First-principles data

Nb3SeBr7 in P3m1, no. 156
functional: HSE06
calculated band gap: 1.56 eV

Sr2Cu4InGe3 in P-4m2
functional: r2SCAN
real part of the dielectric function at 633 nm: -7.9
absorptive part ε2 of the complex permittivity for 633 nm light: 13